DFT results

MoN (molybdenum mononitride) in #194 was studied in PBE+D3(BJ), where its conventional cell volume (Z = 4) equals 78.96 Å³. TlCdCrCl6 in #149 was studied in PBEsol, where its conventional cell volume equals 248.4 Å³ and its number of atoms in the cell equals 9. Within r2SCAN-L, BeMgCd2Te4 in #111 is found to have a conventional cell volume (Z = 1) of 250.3 Å³. ordered Hg0.4Cd0.6S0.8Se0.2 in #160 was studied in PBEsol, where its conventional cell volume (hexagonal axes) equals 768.9 Å³ and its number of atoms in the cell equals 30. Zr2NbN3 in #164 was studied in SevenNet-l3i5 (machine-learned potential), where its conventional cell volume equals 70.95 Å³ and its number of formula units Z equals 1. GeAs (germanium arsenide) in #107 was studied in GAM, where its conventional cell volume equals 89.98 Å³, its number of atoms in the cell equals 4 and its volume per atom equals 22.49 Å³. Within PET-MAD-S 1.6+D3(BJ) (machine-learned potential), SiGeTe2I2 in #2 is found to have a conventional cell volume of 432.7 Å³ and a number of formula units Z of 2. Within PBEsol, PdNiZnIn in F-43m is found to have a conventional cell volume (16 atoms) of 231.4 Å³ and a volume per atom of 14.46 Å³. RuNiSi4 in #166 was studied in PBE, where its conventional cell volume (hexagonal axes, Z = 3) equals 260.6 Å³. Sr2PtAl in #160 was studied in r2SCAN+rVV10, where its conventional cell volume (hexagonal axes, Z = 3) equals 402.6 Å³. Ba2YInTe5 in Cmc21 was studied in r2SCAN+rVV10, where its conventional cell volume (Z = 4) equals 1304 Å³. calcite-type aluminum orthoborate in #167 was studied in RPBE, where its conventional cell volume (hexagonal axes) equals 250.3 Å³, its number of formula units Z equals 6 and its volume per atom equals 8.345 Å³. ThCoH2 in #194 was studied in r2SCAN, where its conventional cell volume (8 atoms) equals 104.1 Å³. Ga3SiAs3 in R3 was studied in r2SCAN, where its conventional cell volume (hexagonal axes) equals 939.1 Å³ and its number of atoms in the cell equals 42. Within r2SCAN, TaNb2Mo3Al2 in #5 is found to have a conventional cell volume of 259.4 Å³ and a number of formula units Z of 2. Within r2SCAN, Ba6IrO2 in #12 is found to have a conventional cell volume (Z = 2) of 668.3 Å³ and a volume per atom of 37.13 Å³. Within HSE06, Ag3PSe4 in #121 is found to have a conventional cell volume of 407.4 Å³, a number of atoms in the cell of 16 and a volume per atom of 25.46 Å³. RuCuAl2 in #225 was studied in SCAN, where its conventional cell volume equals 205.3 Å³, its number of atoms in the cell equals 16 and its volume per atom equals 12.83 Å³. Within r2SCAN, Ta4Rh3B3 in #221 is found to have a conventional cell volume of 275.8 Å³ and a number of atoms in the cell of 20. Within HSEsol, CuV2S4 in #227 is found to have a conventional cell volume (56 atoms) of 941.9 Å³. Within SOGGA, Ta3ZrC4 in #47 is found to have a conventional cell volume (Z = 1) of 90.15 Å³. Within r2SCAN, Fe3Co4Si in I-4m2 is found to have a conventional cell volume of 178.4 Å³ and a number of atoms in the cell of 16. Within PBEsol, MgCdTe2 in P3m1 is found to have a conventional cell volume (4 atoms) of 134.4 Å³ and a volume per atom of 33.61 Å³. Within r2SCAN+rVV10, CsZnScTe3 in #63 is found to have a conventional cell volume of 801.6 Å³, a number of formula units Z of 4 and a volume per atom of 33.40 Å³. Within r2SCAN, Ca3(O3)(SeO3)3 in #1 is found to have a conventional cell volume (Z = 1) of 280.4 Å³. Within SCAN, Ga2Si2S7 in #12 is found to have a conventional cell volume (22 atoms) of 475.2 Å³. Within PBEsol, Hg3TeSe2 in #36 is found to have a conventional cell volume (24 atoms) of 739.5 Å³. Ta4VMo in I4/mmm was studied in r2SCAN, where its conventional cell volume equals 404.1 Å³, its number of formula units Z equals 4 and its volume per atom equals 16.84 Å³. NaCu3TiS4 in #215 was studied in r2SCAN, where its conventional cell volume equals 176.9 Å³ and its number of atoms in the cell equals 9. CuAl2BiSe2 in #119 was studied in PET-OMAD-S (machine-learned potential), where its conventional cell volume equals 293.6 Å³, its number of atoms in the cell equals 12 and its volume per atom equals 24.47 Å³. LaAuRuO4 in #26 was studied in r2SCAN+U, where its conventional cell volume (14 atoms) equals 205.2 Å³. Within r2SCAN, Ca2P2Se6 in #148 is found to have a conventional cell volume (hexagonal axes, 30 atoms) of 846.6 Å³ and a volume per atom of 28.22 Å³.